First-principles data

Formula	Space group	Theory	Result
tetragonal AlCu<sub>2</sub>Mo	P4mm	MACE-MPA-0 (machine-learned potential)	cell volume V (Z = 1) 53.74 Å³
tetragonal Au<sub>2</sub>HfTi	P4mm	mBEEF	cell volume V 70.36 Å³; number of formula units Z 1
chalcopyrite copper aluminum disulfide	-	r2SCANh	cell volume V (16 atoms) 294.4 Å³; volume per atom 18.40 Å³
monoclinic O<sub>8</sub>SiTi<sub>3</sub>	Pm	r²SCAN	cell volume V (Z = 1) 181.9 Å³
InGaN2	Cm	GGA-PBEsol	cell volume V 213.2 Å³; number of formula units Z 4
rhombohedral Fe<sub>4</sub>Ni<sub>3</sub>	R3m	r²SCAN	cell volume V (hexagonal axes, 21 atoms) 238.9 Å³
tetragonal Ge<sub>2</sub>Nb<sub>2</sub>W	P4/mbm	HSE	cell volume V 160.0 Å³; number of atoms in the cell 10; volume per atom 16.00 Å³
orthorhombic BiCa<sub>2</sub>KO<sub>5</sub>	Immm	MACE-MPA-0 (machine-learned potential)	cell volume V (Z = 2) 291.7 Å³; volume per atom 16.21 Å³